Calculated properties

* EuAl2 (Fd-3m): r²SCAN reflectivity at 450 nm 58 %, reflectivity at 550 nm 55 %, reflectivity at 633 nm 56 %, reflectivity at 650 nm 57 %
* tetragonal LaCuAl3 (I4mm, no. 107): r²SCAN reflectivity at 450 nm 56 %, reflectivity at 550 nm 58 %, reflectivity at 633 nm 58 %, reflectivity at 650 nm 59 %
* hexagonal Ba2NiAuAs2 (P-6m2, no. 187): r²SCAN+rVV10 reflectivity at 450 nm 30 %, reflectivity at 550 nm 36 %, reflectivity at 633 nm 41 %, reflectivity at 650 nm 42 %
* Y5Bi4Te (I4/m): r²SCAN+rVV10 reflectivity at 450 nm 39 %, reflectivity at 550 nm 40 %, reflectivity at 633 nm 39 %, reflectivity at 650 nm 39 %
* SrAuIn (Pnma): r²SCAN reflectivity at 450 nm 58 %, reflectivity at 550 nm 56 %, reflectivity at 633 nm 52 %, reflectivity at 650 nm 52 %
* tetragonal La2CuAgAs2O2 (P-4m2, no. 115): r²SCAN reflectivity at 450 nm 31 %, reflectivity at 550 nm 27 %, reflectivity at 633 nm 21 %, reflectivity at 650 nm 20 %
* CaCuAl (P-62m): r²SCAN reflectivity at 450 nm 48 %, reflectivity at 550 nm 64 %, reflectivity at 633 nm 55 %, reflectivity at 650 nm 57 %
* cubic URh3B (Pm-3m, no. 221): r²SCAN reflectivity at 450 nm 52 %, reflectivity at 550 nm 47 %, reflectivity at 633 nm 53 %, reflectivity at 650 nm 54 %
* orthorhombic MoCoP2 (Pnma, no. 62): r²SCAN reflectivity at 450 nm 47 %, reflectivity at 550 nm 47 %, reflectivity at 633 nm 48 %, reflectivity at 650 nm 48 %
* orthorhombic AlGe (Imm2, no. 44): r²SCAN reflectivity at 450 nm 44 %, reflectivity at 550 nm 42 %, reflectivity at 633 nm 53 %, reflectivity at 650 nm 54 %
* tetragonal MgZrCu (I4mm, no. 107): r²SCAN reflectivity at 450 nm 53 %, reflectivity at 550 nm 44 %, reflectivity at 633 nm 47 %, reflectivity at 650 nm 47 %
* monoclinic BiIrTe (P2_1/c, no. 14): r²SCAN+rVV10 reflectivity at 450 nm 52 %, reflectivity at 550 nm 50 %, reflectivity at 633 nm 51 %, reflectivity at 650 nm 51 %
* tetragonal SrPdAgSi2 (I-4m2, no. 119): r²SCAN reflectivity at 450 nm 37 %, reflectivity at 550 nm 48 %, reflectivity at 633 nm 59 %, reflectivity at 650 nm 59 %
* tetragonal CaLa2SiN (P4/mmm, no. 123): r²SCAN reflectivity at 450 nm 44 %, reflectivity at 550 nm 38 %, reflectivity at 633 nm 38 %, reflectivity at 650 nm 37 %
* tetragonal Ti4NbPt5 (P4/mmm, no. 123): r²SCAN reflectivity at 450 nm 50 %, reflectivity at 550 nm 57 %, reflectivity at 633 nm 61 %, reflectivity at 650 nm 62 %
* hexagonal Ti5Ge3N (P6_3/mcm, no. 193): r²SCAN reflectivity at 450 nm 46 %, reflectivity at 550 nm 48 %, reflectivity at 633 nm 50 %, reflectivity at 650 nm 50 %
* orthorhombic Mg14AlSb (Amm2, no. 38): r²SCAN reflectivity at 450 nm 87 %, reflectivity at 550 nm 86 %, reflectivity at 633 nm 86 %, reflectivity at 650 nm 86 %
* Mg2Rh3Ga2 (C2/m): r²SCAN reflectivity at 450 nm 48 %, reflectivity at 550 nm 55 %, reflectivity at 633 nm 54 %, reflectivity at 650 nm 54 %
* tetragonal Hf3MnRh2 (P4/mmm, no. 123): r²SCAN reflectivity at 450 nm 47 %, reflectivity at 550 nm 47 %, reflectivity at 633 nm 48 %, reflectivity at 650 nm 48 %
* monoclinic Ba2SrYSe4 (P2/m, no. 10): r²SCAN+rVV10 reflectivity at 450 nm 15 %, reflectivity at 550 nm 11 %, reflectivity at 633 nm 7 %, reflectivity at 650 nm 6 %
* tetragonal Ca2MgIn5 (I4/mmm, no. 139): r²SCAN reflectivity at 450 nm 79 %, reflectivity at 550 nm 82 %, reflectivity at 633 nm 82 %, reflectivity at 650 nm 82 %
* monoclinic YZrTaN3 (P2_1/m, no. 11): r²SCAN reflectivity at 450 nm 30 %, reflectivity at 550 nm 32 %, reflectivity at 633 nm 35 %, reflectivity at 650 nm 37 %
* orthorhombic BaCu2Si (Cmcm, no. 63): r²SCAN reflectivity at 450 nm 40 %, reflectivity at 550 nm 43 %, reflectivity at 633 nm 45 %, reflectivity at 650 nm 45 %
* hexagonal CrPdAs (P-62m, no. 189): r²SCAN reflectivity at 450 nm 52 %, reflectivity at 550 nm 50 %, reflectivity at 633 nm 50 %, reflectivity at 650 nm 50 %
* orthorhombic ZrAgB (Cmcm, no. 63): r²SCAN reflectivity at 450 nm 46 %, reflectivity at 550 nm 45 %, reflectivity at 633 nm 48 %, reflectivity at 650 nm 50 %
* Y2Pd3Zn (P63/mmc): r²SCAN reflectivity at 450 nm 52 %, reflectivity at 550 nm 55 %, reflectivity at 633 nm 58 %, reflectivity at 650 nm 58 %
* rhombohedral Ti2Ir3In2 (R-3m, no. 166): r²SCAN reflectivity at 450 nm 50 %, reflectivity at 550 nm 46 %, reflectivity at 633 nm 47 %, reflectivity at 650 nm 47 %
* Ta5Nb4Pd (P4/mmm): r²SCAN reflectivity at 450 nm 49 %, reflectivity at 550 nm 56 %, reflectivity at 633 nm 61 %, reflectivity at 650 nm 63 %
* Mg6Ga8Al (R-3): r²SCAN reflectivity at 450 nm 75 %, reflectivity at 550 nm 81 %, reflectivity at 633 nm 83 %, reflectivity at 650 nm 84 %
* ScBC (P63/mmc): r²SCAN reflectivity at 450 nm 52 %, reflectivity at 550 nm 53 %, reflectivity at 633 nm 55 %, reflectivity at 650 nm 55 %
* orthorhombic HfZrPd2 (Amm2, no. 38): r²SCAN reflectivity at 450 nm 45 %, reflectivity at 550 nm 51 %, reflectivity at 633 nm 56 %, reflectivity at 650 nm 56 %
* Rh3ZnIn2 (P4/mmm): r²SCAN reflectivity at 450 nm 50 %, reflectivity at 550 nm 53 %, reflectivity at 633 nm 54 %, reflectivity at 650 nm 54 %